DFT results

crystal  space group  method  result
PbCaSn2O6  P4/mmm  HSE  volume of the conventional unit cell 132.4 Å³; number of formula units Z 1; volume per atom 13.24 Å³
ordered Hf1.5Ti1.5C2  P3m1, #156  MACE-MPA-0 (machine-learned potential)  conventional cell volume (10 atoms) 140.2 Å³
ScZn4Al  F-43m  SevenNet-0 (machine-learned potential)  unit cell volume (24 atoms) 387.1 Å³
wurtzite gallium(III) nitride  -  r²SCAN  cell volume V 45.73 Å³; number of atoms in the cell 4